Calculated properties

We ran DFT (PBE) on Cd$_{3}$Zn$_{2}$Se$_{4}$Te in Cm and found that its unit-cell volume (20 atoms) is 567.2 Å³.

We ran DFT (PBEsol) on Ti$_{5}$Ru$_{7}$ in P-3m1 and found that its unit-cell volume is 179.4 Å³ and its number of formula units Z is 1.

We ran r²SCAN+rVV10 on SrZnSb$_{2}$ in P4/nmm and found that its unit-cell volume (8 atoms) is 220.2 Å³.

We ran MACE-MPA-0 (machine-learned potential) on TiNbAu in P4/nmm and found that its unit-cell volume (6 atoms) is 104.7 Å³.

When KSrIrO$_{3}$ in C2/m is calculated with r2SCAN meta-GGA, the unit-cell volume (24 atoms) is 390.2 Å³ and the volume per atom is 16.26 Å³.

When Sc$_{4}$ZrTi$_{2}$O$_{12}$ in R-3 is calculated with SevenNet-0+D3(BJ) (machine-learned potential), the unit-cell volume (hexagonal axes, 57 atoms) is 645.5 Å³.

When Sr$_{3}$TiO$_{5}$ in I4/mcm is calculated with r²SCAN+rVV10, the unit-cell volume (Z = 4) is 536.8 Å³ and the volume per atom is 14.91 Å³.

We ran PET-OMat-S (machine-learned potential) on cadmium oxide (CdO) in R3m and found that its unit-cell volume (hexagonal axes) is 307.5 Å³ and its number of atoms in the cell is 18.